Computed values

rhombohedral Mo6MgS8 (R-3, rhombohedral)
functional: DFT-r2SCAN
plasma frequency: 1.72 eV
rms Fermi velocity: 1.83 ×10⁵ m/s
resistivity times mean free path: 32.5 ×10⁻¹⁶ Ω m²
lowest plasma frequency: 1.63 eV
highest plasma frequency: 1.87 eV
resistivity times mean free path along best axis: 27.9 ×10⁻¹⁶ Ω m²

tetragonal Ag2Pd5Fe (I4/mmm, tetragonal)
functional: DFT-r2SCAN
plasma frequency: 3.33 eV
rms Fermi velocity: 3.22 ×10⁵ m/s
resistivity times mean free path: 21.1 ×10⁻¹⁶ Ω m²
lowest plasma frequency: 2.23 eV
highest plasma frequency: 3.76 eV
resistivity times mean free path along best axis: 16.4 ×10⁻¹⁶ Ω m²

cubic AlZnMgLa (F-43m, cubic)
functional: DFT-r2SCAN
plasma frequency: 3.89 eV
rms Fermi velocity: 6.69 ×10⁵ m/s
resistivity times mean free path: 23.2 ×10⁻¹⁶ Ω m²

tetragonal InAu2Y3 (P4/mmm, tetragonal)
functional: DFT-r2SCAN
plasma frequency: 4.29 eV
rms Fermi velocity: 5.42 ×10⁵ m/s
resistivity times mean free path: 15.3 ×10⁻¹⁶ Ω m²
lowest plasma frequency: 4.03 eV
highest plasma frequency: 4.42 eV
resistivity times mean free path along best axis: 14.6 ×10⁻¹⁶ Ω m²

Zr2Nb4Au3C3 (C2/c)
functional: DFT-r2SCAN
plasma frequency: 2.96 eV
rms Fermi velocity: 3.05 ×10⁵ m/s
resistivity times mean free path: 18.8 ×10⁻¹⁶ Ω m²
lowest plasma frequency: 2.31 eV
highest plasma frequency: 3.37 eV
resistivity times mean free path along best axis: 15.2 ×10⁻¹⁶ Ω m²

rhombohedral BiAg3Mg4 (R-3m, rhombohedral)
functional: DFT-r2SCAN
plasma frequency: 5.86 eV
rms Fermi velocity: 9.93 ×10⁵ m/s
resistivity times mean free path: 14.9 ×10⁻¹⁶ Ω m²
lowest plasma frequency: 5.75 eV
highest plasma frequency: 6.08 eV
resistivity times mean free path along best axis: 14.3 ×10⁻¹⁶ Ω m²

orthorhombic GaCo14Fe (Cmmm, orthorhombic)
functional: DFT-r2SCAN
plasma frequency: 6.11 eV
rms Fermi velocity: 4.59 ×10⁵ m/s
resistivity times mean free path: 7.88 ×10⁻¹⁶ Ω m²
lowest plasma frequency: 5.90 eV
highest plasma frequency: 6.26 eV
resistivity times mean free path along best axis: 6.19 ×10⁻¹⁶ Ω m²

orthorhombic Al4IrRhSc2 (Amm2, orthorhombic)
functional: DFT-r2SCAN
plasma frequency: 4.27 eV
rms Fermi velocity: 4.53 ×10⁵ m/s
resistivity times mean free path: 13.0 ×10⁻¹⁶ Ω m²
lowest plasma frequency: 4.01 eV
highest plasma frequency: 4.69 eV
resistivity times mean free path along best axis: 11.2 ×10⁻¹⁶ Ω m²

orthorhombic ZnPd5Mg2 (Pbam, orthorhombic)
functional: DFT-r2SCAN
plasma frequency: 4.32 eV
rms Fermi velocity: 6.29 ×10⁵ m/s
resistivity times mean free path: 17.8 ×10⁻¹⁶ Ω m²
lowest plasma frequency: 3.70 eV
highest plasma frequency: 4.78 eV
resistivity times mean free path along best axis: 15.9 ×10⁻¹⁶ Ω m²

triclinic ZnCu7Ni4 (P-1, triclinic)
functional: DFT-r2SCAN
plasma frequency: 4.94 eV
rms Fermi velocity: 4.26 ×10⁵ m/s
resistivity times mean free path: 9.16 ×10⁻¹⁶ Ω m²
lowest plasma frequency: 4.77 eV
highest plasma frequency: 5.16 eV
resistivity times mean free path along best axis: 8.46 ×10⁻¹⁶ Ω m²

orthorhombic InNi2Ca2 (Cmmm, orthorhombic)
functional: DFT-r2SCAN
plasma frequency: 4.46 eV
rms Fermi velocity: 5.02 ×10⁵ m/s
resistivity times mean free path: 13.8 ×10⁻¹⁶ Ω m²
lowest plasma frequency: 4.38 eV
highest plasma frequency: 4.53 eV
resistivity times mean free path along best axis: 12.3 ×10⁻¹⁶ Ω m²

tetragonal ZnRh4Y2Ge3 (P-4m2, tetragonal)
functional: DFT-r2SCAN
plasma frequency: 3.95 eV
rms Fermi velocity: 4.05 ×10⁵ m/s
resistivity times mean free path: 14.7 ×10⁻¹⁶ Ω m²
lowest plasma frequency: 3.07 eV
highest plasma frequency: 4.32 eV
resistivity times mean free path along best axis: 12.0 ×10⁻¹⁶ Ω m²

hexagonal V5CAs3 (P63/mcm, hexagonal)
functional: DFT-r2SCAN
plasma frequency: 2.11 eV
rms Fermi velocity: 1.96 ×10⁵ m/s
resistivity times mean free path: 23.7 ×10⁻¹⁶ Ω m²
lowest plasma frequency: 1.84 eV
highest plasma frequency: 2.57 eV
resistivity times mean free path along best axis: 17.7 ×10⁻¹⁶ Ω m²

orthorhombic ZnZrY (Cmcm, orthorhombic)
functional: DFT-r2SCAN
plasma frequency: 3.45 eV
rms Fermi velocity: 3.56 ×10⁵ m/s
resistivity times mean free path: 15.6 ×10⁻¹⁶ Ω m²
lowest plasma frequency: 2.96 eV
highest plasma frequency: 3.99 eV
resistivity times mean free path along best axis: 12.0 ×10⁻¹⁶ Ω m²

Ti5MnAl2 (I4/mmm)
functional: DFT-r2SCAN
plasma frequency: 2.93 eV
rms Fermi velocity: 3.37 ×10⁵ m/s
resistivity times mean free path: 19.8 ×10⁻¹⁶ Ω m²
lowest plasma frequency: 2.23 eV
highest plasma frequency: 3.23 eV
resistivity times mean free path along best axis: 16.5 ×10⁻¹⁶ Ω m²

monoclinic Sn2Ir2Ca2B (C2/m, monoclinic)
functional: DFT-r2SCAN
plasma frequency: 3.29 eV
rms Fermi velocity: 5.33 ×10⁵ m/s
resistivity times mean free path: 27.9 ×10⁻¹⁶ Ω m²
lowest plasma frequency: 1.83 eV
highest plasma frequency: 4.08 eV
resistivity times mean free path along best axis: 18.3 ×10⁻¹⁶ Ω m²

rhombohedral Y8CSe3S3 (R-3m, rhombohedral)
functional: DFT-r2SCAN
plasma frequency: 2.55 eV
rms Fermi velocity: 3.58 ×10⁵ m/s
resistivity times mean free path: 29.6 ×10⁻¹⁶ Ω m²
lowest plasma frequency: 2.02 eV
highest plasma frequency: 2.78 eV
resistivity times mean free path along best axis: 25.2 ×10⁻¹⁶ Ω m²

Sc3RuZn2 (P4/mmm)
functional: DFT-r2SCAN
plasma frequency: 5.12 eV
rms Fermi velocity: 5.44 ×10⁵ m/s
resistivity times mean free path: 10.6 ×10⁻¹⁶ Ω m²
lowest plasma frequency: 5.06 eV
highest plasma frequency: 5.23 eV
resistivity times mean free path along best axis: 10.5 ×10⁻¹⁶ Ω m²

monoclinic NiCo5La12 (C2/m, monoclinic)
functional: r2SCAN+rVV10
plasma frequency: 2.90 eV
rms Fermi velocity: 3.24 ×10⁵ m/s
resistivity times mean free path: 20.4 ×10⁻¹⁶ Ω m²
lowest plasma frequency: 2.20 eV
highest plasma frequency: 3.28 eV
resistivity times mean free path along best axis: 16.7 ×10⁻¹⁶ Ω m²

hexagonal Al7Au12La2 (P-6, hexagonal)
functional: DFT-r2SCAN
plasma frequency: 3.45 eV
rms Fermi velocity: 4.59 ×10⁵ m/s
resistivity times mean free path: 20.4 ×10⁻¹⁶ Ω m²
lowest plasma frequency: 2.85 eV
highest plasma frequency: 4.41 eV
resistivity times mean free path along best axis: 13.3 ×10⁻¹⁶ Ω m²

tetragonal Ga3Pt4YCa2 (P-4m2, tetragonal)
functional: DFT-r2SCAN
plasma frequency: 3.21 eV
rms Fermi velocity: 4.21 ×10⁵ m/s
resistivity times mean free path: 21.4 ×10⁻¹⁶ Ω m²
lowest plasma frequency: 2.90 eV
highest plasma frequency: 3.35 eV
resistivity times mean free path along best axis: 18.6 ×10⁻¹⁶ Ω m²

rhombohedral RhPt3Te8 (R-3m, rhombohedral)
functional: r2SCAN+rVV10
plasma frequency: 2.60 eV
rms Fermi velocity: 5.02 ×10⁵ m/s
resistivity times mean free path: 42.8 ×10⁻¹⁶ Ω m²
lowest plasma frequency: 2.16 eV
highest plasma frequency: 2.80 eV
resistivity times mean free path along best axis: 41.5 ×10⁻¹⁶ Ω m²

monoclinic Sn2GaY2 (C2/m, monoclinic)
functional: DFT-r2SCAN
plasma frequency: 2.31 eV
rms Fermi velocity: 3.99 ×10⁵ m/s
resistivity times mean free path: 40.2 ×10⁻¹⁶ Ω m²
lowest plasma frequency: 1.76 eV
highest plasma frequency: 2.81 eV
resistivity times mean free path along best axis: 27.3 ×10⁻¹⁶ Ω m²

trigonal ZrFe2Ba3O9 (P-3m1, trigonal)
functional: r2SCAN+U
plasma frequency: 1.37 eV
rms Fermi velocity: 3.35 ×10⁵ m/s
resistivity times mean free path: 96.8 ×10⁻¹⁶ Ω m²
lowest plasma frequency: 1.30 eV
highest plasma frequency: 1.41 eV
resistivity times mean free path along best axis: 92.2 ×10⁻¹⁶ Ω m²